Calculated properties

[r2SCAN+rVV10] B3AsO6 (R3): density = 3.04 g/cm³, energy above competing phases = 20 meV/atom, cohesive energy = 6.15 eV/atom